| Crystal | Symmetry | Method | Result |
|---|---|---|---|
| ordered Cd$_{0.8}$Hg$_{0.2}$Se$_{0.2}$Te$_{0.8}$ | I-4m2, no. 119 | PET-OMAD-S (machine-learned potential) | conventional cell volume 660.7 Å³; number of atoms in the cell 20; volume per atom 33.03 Å³ |
| KTlRe$_{2}$O$_{8}$ | P2$_{1}$, no. 4 | r2SCAN | conventional cell volume 444.2 Å³; number of formula units Z 2 |
| perovskite KZnF3 | Pm-3m | LDA | conventional cell volume 63.49 Å³; number of atoms in the cell 5 |
| germanium monoxide (GeO) | Cmc2$_{1}$, no. 36 | rev-vdW-DF2 | conventional cell volume 241.2 Å³; number of formula units Z 8 |